DFT results

formula, symmetry, functional, remark, magnetic moment per formula unit [μB]
tetragonal rutile VO₂, -, vdW-DF-C09, -, 1.00
3R-NbSe₂, -, r2SCAN+D3, the magnetic order is undecided, 0.89
Ca₃La₃Sn₄, "Amm2, #38", r2SCAN meta-GGA, -, 0.76
RbK2OsO4, I-4m2, LDA+SOC, other calculations of this phase find no net moment, 0.88
Y₂RuIn, "P4/mmm, #123", DFT (PBE), -, 0.00
LiCa2Si2, P4/mbm, r2SCAN meta-GGA, -, 0.00
LiAgCoF6, C2/c, r2SCAN meta-GGA, -, 0.00
Bi₈WSb₃S₁₆Br₄, "P1̄, #2", r2SCAN+rVV10, -, 0.00
ErOs, "Pm3̄m, #221", DFT (PBEsol), 4f moments left out, 0.00
Sr2Cd2Bi3, C2/m, r2SCAN+rVV10, -, 0.00
KLi6ZrO6, R-3m, r2SCAN meta-GGA, -, 1.00
PbFCl-type CaHCl, -, r2SCAN+rVV10, -, 0.00